Calculated properties

trigonal HfK2Te2Cl (P-3m1) by GGA-PBEsol -> unit-cell volume (Z = 1) 178.0 Å³
Cu2AgTaSSe3 (Cm) by r²SCAN -> volume of the unit cell 390.9 Å³, number of atoms in the cell 16
TiMoC2 (P63/mmc) by r²SCAN -> volume of the unit cell 80.72 Å³, number of formula units Z 2, volume per atom 10.09 Å³
trigonal CrMnCsF6 (P312) by r2SCAN+U -> volume of the unit cell 166.7 Å³, number of atoms in the cell 9
tetragonal SrBaK2Sb2 (P-4m2) by LDA -> unit-cell volume 248.6 Å³, number of formula units Z 1
cubic GeZrO3 (Pm-3m) by MACE-MPA-0 (machine-learned potential) -> unit cell volume 71.75 Å³, number of atoms in the cell 5, volume per atom 14.35 Å³
orthorhombic ordered Ti3Te1.5Se0.5 (Amm2) by r2SCAN+D3(BJ) -> cell volume V (20 atoms) 417.2 Å³
rhombohedral CuNi (R-3m) by EAM (force field) -> unit-cell volume (hexagonal axes, 12 atoms) 136.3 Å³
monoclinic Ge3SiO8 (P2) by PET-OMat-S (machine-learned potential) -> volume of the unit cell 109.3 Å³, number of formula units Z 1, volume per atom 9.110 Å³
orthorhombic AlRh5 (Cmmm) by GGA-PBEsol -> unit cell volume 162.2 Å³, number of atoms in the cell 12, volume per atom 13.52 Å³
monoclinic Hg2BOF3 (P21/m) by r2SCAN+rVV10 -> unit cell volume (14 atoms) 223.0 Å³, volume per atom 15.93 Å³
monoclinic Ga3TlK2I6 (C2/m) by r2SCAN+rVV10 -> cell volume (24 atoms) 927.6 Å³